Simulation summary

formula, symmetry, theory, result
ferroelectric LiTaO3, R3c, PET-MAD-S 1.6 (machine-learned potential), unit-cell volume (hexagonal axes) 314.2 Å³; number of formula units Z 6
orthorhombic Ge1 O2, Pnma, GGA-PBEsol, unit cell volume 122.6 Å³; number of atoms in the cell 12